First-principles data

r2SCAN with hybrid band edges gives the B₀.₆Sc₀.₄O₁.₅/4H-SiC interface (remark: a learned potential made the glass; this method failed a lab check: barrier for electrons) an electron barrier of 1.767 eV. r2SCAN+rVV10 with HSE06 band edges predicts that the monoclinic Ni₃Sn₄(001)/cubic InSb(110) contact (remark: this method failed a lab check: a barrier's change between two metals on one substrate) has an electron barrier of -0.0755 eV and a hole barrier of 0.164 eV. r2SCAN with HSE06 band edges predicts that TiPdGe on ZnO(10-10) (remark: this method failed its lab check) has an electron barrier of -0.22 eV and a hole barrier of 2.72 eV. r2SCAN with HSE06 band edges predicts that SiGe(110) with a NiSi₂ overlayer has an electron barrier of 0.629 eV and a hole barrier of 0.406 eV. r2SCAN+rVV10 with HSE06 band edges gives P63/mmc Lu(10-10) on R3m BaTiO3(11-20) (remark: this method failed a lab check: a barrier's change between two metals on one substrate) an electron barrier of 0.24 eV and a hole barrier of 3.43 eV. r2SCAN+rVV10 with HSE06 band edges predicts that Pbam Ru5Si3(110) on R-3m La2GeI2(0001) (remark: this method failed a lab check: a barrier's change between two metals on one substrate) has an electron barrier of -0.0110 eV and a hole barrier of 0.647 eV. r2SCAN+rVV10 with HSE06 band edges gives P-6m2 MoC(11-20) on P21 HfZrO4(10-2) [ferroelectric hafnia (210)] (remark: this method failed a lab check: a barrier's change between two metals on one substrate) an electron barrier of 1.80 eV and a hole barrier of 3.92 eV. r2SCAN predicts that interfacial Sb occupying the Si site in the C54-TiSi₂(111)/Si(001) contact (1.12×10¹⁴ per cm²) (remark: an idealized interface; this method failed its lab check) has an electron barrier of 0.34 eV and a hole barrier of 0.44 eV. r2SCAN with HSE06 band edges predicts that Si(110) with a Ni₂Si overlayer, with interfacial Ti (remark: this method failed its lab check) has an electron barrier of 0.42 eV and a hole barrier of 0.70 eV. r2SCAN+rVV10 with HSE06 band edges gives Pnnm CrB4(001) on R-3m B6O(0001) (remark: this method failed a lab check: a barrier's change between two metals on one substrate) an electron barrier of 0.22 eV and a hole barrier of 2.58 eV. r2SCAN+rVV10 with HSE06 band edges gives Fm-3m Pd(111) on P-3m1 BaMg2Sb2(0001) (remark: this method failed a lab check: a barrier's change between two metals on one substrate) an electron barrier of 0.487 eV and a hole barrier of 0.679 eV. r2SCAN+rVV10 with HSE06 band edges gives the hexagonal Nb₃Se₄(101̄0)/orthorhombic Ag₂BaSnSe₄(001) contact (remark: this method failed a lab check: a barrier's change between two metals on one substrate) an electron barrier of 0.76 eV and a hole barrier of 0.11 eV. r2SCAN+rVV10 with HSE06 band edges gives P63/mmc Ti3Al(0001) on F-43m AlAs(110) (remark: this method failed a lab check: a barrier's change between two metals on one substrate) an electron barrier of 0.664 eV and a hole barrier of 1.32 eV. r2SCAN with HSE06 band edges gives c-BN(001) with a Nb₃Au overlayer (remark: this method failed its lab check) an electron barrier of 3.51 eV and a hole barrier of 2.27 eV. r2SCAN with HSE06 band edges predicts that Si(111) with a Zr₅Si₃ overlayer, with interfacial Ba (remark: this method failed its lab check) has an electron barrier of 0.08 eV and a hole barrier of 1.04 eV. r2SCAN+rVV10 with HSE06 band edges gives the cubic Cu(110)/tetragonal CdSnP₂(110) contact, coincidence cell 2 (remark: this method failed a lab check: a barrier's change between two metals on one substrate) an electron barrier of 0.354 eV and a hole barrier of 0.845 eV.